Calculated properties

Crystal & Symmetry & Case & Theory & Remark & Result \\
\hline
hexagonal lanthana & - & Hf$_{\mathrm{La}}$–N$_{\mathrm{O}}$ complex & r2SCAN & Hf_La–N_O(+5) may not be converged & (5+/3+) CTL above the VBM 0.78 eV \\
C18H17FN2O & P-1 & - & r²SCAN+rVV10 & - & average electron effective mass 8.00 m_e \\
lanthanum tantalate & I4$_{1}$/a & hole transport & HSE06 + spin-orbit coupling & - & peak τ-scaled power factor σS²/τ at 300 K 26 ×10¹⁰ W/(m K² s); peak τ-scaled power factor σS²/τ at 600 K 31 ×10¹⁰ W/(m K² s); peak τ-scaled power factor σS²/τ at 900 K 31 ×10¹⁰ W/(m K² s) \\
Ca$_{2}$IrZn$_{7}$ & P$\bar{4}$m2 & - & r2SCAN & - & DOS at E$_{F}$ 0.36 per eV per atom \\
Sc3In2Al3N8 & P3m1 & neutral In vacancy (site 1 of 2), 48-atom cell, from the pure elements & MACE-MPA-0 (machine-learned potential) & - & E$_{form}$ 3.90 eV \\
Ti$_{2}$AlSi$_{3}$ & Amm2 & (115) slab & r²SCAN+rVV10 & - & E$_{surf}$ 2.01 J/m^2 \\
Hg$_{2}$GeSe$_{4}$(001) [I$\bar{4}$]/lead sulfide (100) [Fm$\bar{3}$m] interface & - & - & r²SCAN+rVV10 & - & work of separation (WoS) 0.41 J/m^2; shortest interatomic distance across the interface 2.71 angstrom; interfacial dipole shift 0.32 eV \\
Y3Ir2Ag & P4/mmm & 193Ir Mössbauer spectrum & r2SCAN & - & isomer shift (IS) at the Ir site relative to Ir metal 1.57 mm/s \\
La$_{9}$AlSn$_{2}$ & P4/mmm & (101) slab, terminated by half a layer of La, with LaAl beneath and, on the other side, terminated by half a layer of La, with LaSn, 2 La and LaSn beneath & r2SCAN & - & mean surface excess energy per unit area 0.90 J/m^2; mean surface stress (f$_{xx}$ + f$_{yy}$)/2 (tension positive) 1.1 N/m \\
Fe$_{6}$Ga$_{2}$C & P4/mmm & - & r2SCAN & - & volume 11.6 Å3/atom \\
non-crystalline Ge–As–Te–Se (44 at.% Ge, 26 at.% As, 10 at.% Te and 20 at.% Se) & - & - & r²SCAN+rVV10 & a learned potential made the glass & harmonic specific heat at 500 K 0.306 J/g·K; harmonic specific heat at 600 K 0.308 J/g·K \\
Sr$_{2}$Mn$_{2}$Si$_{2}$C & C2/m & - & r2SCAN & - & total magnetic moment per atom 0.00 μB/atom \\
ScSn$_{3}$ & Cmcm & - & r2SCAN & - & shear modulus 37 GPa; elastic modulus (E) 92 GPa \\
SrCaAl4O8 & Imm2 & (101) surface & r2SCAN & - & E$_{surf}$ 1.59 J/m^2 \\
Ru$_{2}$Be$_{3}$ & P4/mbm & - & r2SCAN & - & plasma energy ħω_p 1.36 eV; root mean square (RMS) electron velocity on the Fermi surface 3.27 ×10⁵ m/s; ρ$_{0}$ × λ 118 ×10⁻¹⁶ Ω m²; min. plasma freq. 1.09 eV; maximum plasma frequency 1.48 eV; ρλ along the most favorable axis 101 ×10⁻¹⁶ Ω m² \\
CeCl8Cu3 & C2/m, no. 12 & - & r²SCAN+rVV10 & - & calculated energy gap 0.00 eV \\
Ca$_{3}$PtN & Pnma & - & r2SCAN & - & imaginary part of the dielectric constant due to interband transitions at 0.5 eV 22; imaginary part of the dielectric constant due to interband transitions at 0.75 eV 13; imaginary part of the dielectric constant due to interband transitions at 1 eV 5.9; imaginary part of the dielectric constant due to interband transitions at 1.25 eV 4.0; imaginary part of the dielectric constant due to interband transitions at 1.5 eV 4.5; imaginary part of the dielectric constant due to interband transitions at 2 eV 5.6 \\
calcium gallate & Pna2$_{1}$ & Li$_{\mathrm{Ca}}$ defect, site at 0.18 0.49 0.05, multiplicity 4, Wyckoff letter a & r²SCAN with HSE06 band edges & - & zero-phonon transition energy for electron capture by the q = 0 defect 3.16 eV; structural relaxation energy after a defect of charge 0 captures an electron 1.51 eV; average phonon energy for electron capture in charge state 0 51 meV; lower-bound estimate of the Huang–Rhys parameter S for electron trapping in charge state 0 29.5; classical nonradiative multiphonon (NMP) barrier for electron capture in charge state 0 0.45 eV; peak photon energy emitted if electron capture by the 0 charge state is radiative 1.65 eV \\
V$_{4}$Zn & I4/mmm & - & r2SCAN & - & calculated energy gap 0.00 eV \\
TaNbCo4 & F-43m & - & r2SCAN & - & plasma energy ħω_p 2.96 eV; root mean square (RMS) electron velocity on the Fermi surface 2.67 ×10⁵ m/s; ρ$_{0}$ × λ 16.5 ×10⁻¹⁶ Ω m²; transport spin polarisation 16 % \\
TlCaPO4 & P21/m & - & r²SCAN+rVV10 & - & m$_{h}$* (∥ b) 2.3 m_e; hole effective mass along a direction 9° from [101] 3.2 m_e; hole effective mass along a direction 6° from [10$\bar{1}$] 12 m_e \\
AsSe$_{2}$ & C2/m & - & r²SCAN+rVV10 & - & m$_{h}$* (∥ b) 0.22 m_e; hole mass 10° off the bc-plane normal 0.56 m_e; hole eff. mass (10° from c) 2.7 m_e \\
CuPbPuS3 & P21/m, no. 11 & - & r2SCAN & - & first-neighbor distance r(Cu–S) 2.32 angstrom; first-neighbor distance r(Pu–S) 2.79 angstrom; first-neighbor distance r(Pb–S) 2.87 angstrom \\
NaYSiS$_{4}$ & P2$_{1}$/m & - & HSE06 & - & calculated min. direct gap 3.57 eV; calculated E$_{g}$^SOC 3.36 eV \\